DFT results

compound	space group	method	remark	result
triclinic H2InCl5	No. 1	r²SCAN+D3(BJ)+SOC	-	unit cell volume (8 atoms) 191.9 Å³
tetragonal FeGaCrO4	No. 91	r²SCAN+U	-	cell volume V (Z = 4) 291.8 Å³; volume per atom 10.42 Å³
Li2SnGeSe3S	Cm	PBEsol	-	unit cell volume (16 atoms) 364.6 Å³
monoclinic K3CuCd2F9	No. 12	r²SCAN+U	-	unit-cell volume (30 atoms) 459.9 Å³
monoclinic AuSb3O6	No. 10	r2SCAN	-	cell volume V 152.1 Å³; number of formula units Z 1
hexagonal Cr5Ge3C	No. 193	r²SCAN+rVV10	-	unit cell volume (18 atoms) 229.7 Å³
orthorhombic IrAg2NiAl4	No. 25	PBEsol	-	unit cell volume (8 atoms) 117.1 Å³
tetragonal Au3In3N2Sb2	No. 99	RPBE	-	volume of the conventional unit cell (Z = 1) 224.1 Å³
Zr8CuRuRh2	I4/mmm	PBEsol	-	volume of the unit cell (24 atoms) 447.4 Å³; volume per atom 18.64 Å³
orthorhombic AgCu	No. 65	EAM (force field)	-	cell volume (Z = 8) 232.2 Å³
Fe2Pt2Pd5	C2/m	r2SCAN	-	conventional cell volume (18 atoms) 261.6 Å³; volume per atom 14.54 Å³
SrPtO3	Cmcm	optB88-vdW	-	unit cell volume 256.0 Å³; number of formula units Z 4
Sc7Hg2B12	P-3m1	r2SCAN	-	cell volume 245.7 Å³; number of formula units Z 1
monoclinic CdZn3Se2STe	No. 8	r2SCAN	-	cell volume 395.7 Å³; number of atoms in the cell 16
tetragonal SnS2	No. 122	PET-OMat-S+D3(BJ) (machine-learned potential)	doubtful: it relaxed to a cell whose proportions differ from the given one's by over 8%	unit cell volume (Z = 4) 316.2 Å³; volume per atom 26.35 Å³
hexagonal Ni2AsSb	No. 187	PBEsol+SOC	-	unit cell volume 61.57 Å³; number of atoms in the cell 4